Simulation summary

Q: What does PET-MAD-S 1.6 (machine-learned potential) give for AgScS2 (space group I-42d)?
A: The isotropic shear modulus μ (Hill approximation) is 7.39 GPa, the VRH-averaged elastic modulus E is 21.24 GPa, the elastic stiffness constant C11 is 61.82 GPa, the elastic stiffness constant C12 is 51.61 GPa, the elastic stiffness constant C13 is 53.54 GPa and the elastic stiffness constant C33 is 64.10 GPa.

Task: estimate the r2SCAN + spin-orbit coupling result for electrons in Ba2MgBiSb (space group Cmc21) (remark: The undoped crystal's own electrons and holes change the coefficient by 10 μV/K or more up to 10¹⁸ per cm³ at 900 K, and the second set's often at heavier doping and lower temperature too. Those values hang on the gap, and on giving electrons and holes the same relaxation time. r2SCAN usually makes a gap too narrow. HSE06 gives these bands a gap of 0.82 eV).
Answer: thermopower at 600 K for a doping level of 1e+18 cm⁻³ -493 uV/K, thermopower at 600 K for a doping level of 1e+19 cm⁻³ -299 uV/K, thermopower at 600 K for a doping level of 1e+20 cm⁻³ -132 uV/K and thermopower at 600 K for a doping level of 1e+21 cm⁻³ -53 uV/K